Simulation summary

| formula | space group | theory | result |
|---|---|---|---|
| orthorhombic BeSiN₂ | Pna2₁, no. 33 | r2SCAN | switching barrier upper bound 321 meV/atom; ideal switching field upper bound 62.0 MV/cm; non-polar reference's energy above the crystal 321 meV/atom |
| wurtzite-derived CdGeN₂ | - | r2SCAN | switching barrier upper bound 332 meV/atom; ideal switching field upper bound 57.7 MV/cm; non-polar reference's energy above the crystal 332 meV/atom |
| CaFe2SnO6 | R3 | r²SCAN+U | switching barrier upper bound 138 meV/atom; polar well depth upper bound 63.9 meV/atom; ideal switching field upper bound 32.3 MV/cm; non-polar reference's energy above the crystal 138 meV/atom |
| Na₃Ca₃GaP₄ | P6₃mc, no. 186 | r2SCAN | switching barrier upper bound 69.6 meV/atom; polar well depth upper bound 69.6 meV/atom; non-polar reference's energy above the crystal 69.6 meV/atom |